1. BaSr(O2)2 (P4/mmm): HSE06 hybrid DFT total magnetization per formula unit 0.00 μ_B
2. V2Se3 (R-3, No. 148): r2SCAN meta-GGA (remark: another spin order may be lower) total magnetization per formula unit 3.91 μ_B
3. TiCrCuAl (F-43m): DFT (PBEsol) total magnetization per formula unit 0.6 μ_B
4. In26AsN27 (F-43m, No. 216): r²SCANh total magnetization per formula unit 0.00 μ_B
5. Li2MnUTe4 (P2/m, No. 10): r²SCAN+rVV10 total magnetization per formula unit 7.00 μ_B
6. CoNiAg4 (P4/mmm, No. 123): TM (remark: another spin order may be lower) total magnetization per formula unit 1.96 μ_B
7. LuFeO3 (Fddd, No. 70): r²SCAN+U total magnetization per formula unit 0.00 μ_B
8. PH5Cl4 (C2/m): r²SCAN+D4 total magnetization per formula unit 0.00 μ_B